Simulation summary

Fe₈TaTi₃ (space group R3m) by r2SCAN => N(E_F) including spin-orbit coupling 0.62 per eV per atom, cohesive energy including spin-orbit coupling 5.04 eV atom⁻¹
CaY3Bi4 (space group P2/c) by r²SCAN+rVV10 => N(E_F) including spin-orbit coupling 0.31 per eV per atom
Ag₅AuF₂ (space group I4/mmm) by r2SCAN => N(E_F) including spin-orbit coupling 0.16 per eV per atom
CoH₄Yb (space group Cmcm) by r2SCAN => N(E_F) including spin-orbit coupling 0.95 per eV per atom
Hf₅InRu₄ (space group P4/mmm) by r2SCAN => N(E_F) including spin-orbit coupling 0.33 per eV per atom
Ga₂LaPdPt (space group P4/nmm) by r2SCAN => N(E_F) including spin-orbit coupling 0.58 per eV per atom
Hf4Ta2C3As3 (space group C2/c) by r2SCAN => N(E_F) including spin-orbit coupling 0.25 per eV per atom
BaIr₂Sb₂ (space group P2₁/m) by r2SCAN => N(E_F) including spin-orbit coupling 0.49 per eV per atom
AgIr₃Y₄ (space group R3̄m) by r2SCAN => N(E_F) including spin-orbit coupling 0.52 per eV per atom
AlHf₃Ir₂NiZn₂ (space group Amm2) by r2SCAN => N(E_F) including spin-orbit coupling 0.53 per eV per atom, cohesive energy including spin-orbit coupling 5.40 eV atom⁻¹
Fe₂Pt₈Rh (space group C2/m) by r2SCAN => N(E_F) including spin-orbit coupling 0.86 per eV per atom, cohesive energy including spin-orbit coupling 5.24 eV atom⁻¹
Sr4AuIn (space group Pnma) by r2SCAN => N(E_F) including spin-orbit coupling 0.71 per eV per atom
IrMg₆PtSr₂ (space group Fm3̄m) by r2SCAN => N(E_F) including spin-orbit coupling 0.40 per eV per atom
Cu₂IrSr (space group R3̄m) by r2SCAN => N(E_F) including spin-orbit coupling 0.53 per eV per atom
Au4GaSnSb2 (space group I4/mmm) by r2SCAN => N(E_F) including spin-orbit coupling 0.41 per eV per atom
ZrNbIr6 (space group P4/mmm) by r2SCAN => N(E_F) including spin-orbit coupling 0.47 per eV per atom, cohesive energy including spin-orbit coupling 7.03 eV atom⁻¹
CoTa₂ (space group I4/mcm) by r2SCAN => N(E_F) including spin-orbit coupling 0.83 per eV per atom, cohesive energy including spin-orbit coupling 6.75 eV atom⁻¹
Ca₂CuIr (space group Amm2) by r2SCAN => N(E_F) including spin-orbit coupling 0.36 per eV per atom, cohesive energy including spin-orbit coupling 3.84 eV atom⁻¹
FeNi₄Pt (space group C2/m) by r2SCAN => N(E_F) including spin-orbit coupling 0.62 per eV per atom, cohesive energy including spin-orbit coupling 4.81 eV atom⁻¹
In₄IrRhY₂ (space group Amm2) by r2SCAN => N(E_F) including spin-orbit coupling 0.54 per eV per atom
Mg5Au3 (space group I4/mcm) by r2SCAN => N(E_F) including spin-orbit coupling 0.20 per eV per atom
Pt12ZnGa3 (space group P4/mmm) by r2SCAN => N(E_F) including spin-orbit coupling 0.74 per eV per atom
CsTa4S8 (space group R-3m) by r²SCAN+rVV10 => N(E_F) including spin-orbit coupling 0.60 per eV per atom
Ir₂Rh (space group Immm) by r2SCAN => N(E_F) including spin-orbit coupling 0.93 per eV per atom, cohesive energy including spin-orbit coupling 6.05 eV atom⁻¹